Simulation summary

| compound | space group | theory | remark | result |
|---|---|---|---|---|
| Ac6IrO12 | R-3 | r²SCAN+rVV10 | the magnetic order is undecided | total spin moment 3.00 μB/formula unit |
| Li2Ce2O2TeSe | P4mm | r²SCAN | - | magnetic moment 2.0 μB per formula unit |
| Co2NiCu | Cm | PBE | another spin order may be lower | net moment 3.71 μB/formula unit |
| hexagonal Co2 Ni3 Th1 | P6/mmm | r²SCAN | - | magnetic moment 3.56 μB/formula unit |
| Fe4Ir2InSi | P-4m2 | r²SCAN | - | total spin moment 11.4 μB per formula unit |
| double perovskite LiLa2OsO6 | - | HSE06 | other calculations of this phase find no net moment | net magnetic moment 3.0 μB per formula unit |
| monoclinic O5 Ti1 W1 | C2/m | r²SCAN+rVV10 | - | net magnetic moment 0.00 μB per formula unit |
| triclinic Hg1 Mn6 O13 | P-1 | r²SCAN+U | the magnetic order is undecided | magnetic moment 18.0 μB/formula unit |
| FePt3Ga | C2/c | HISS | - | total spin moment 4.29 μB/formula unit |
| tetragonal Al3 Ni2 | I4/mmm | r²SCAN | - | net moment per formula unit 0.00 μB |
| cubic Cr1 Ru1 Ti2 | Fm-3m | r²SCAN | another spin order may be lower | total spin moment 1.76 μB per formula unit |
| tetragonal Cs1 O4 Rb1 Sc2 | P4/nmm | r²SCAN+rVV10 | - | magnetic moment per formula unit 0.00 μB |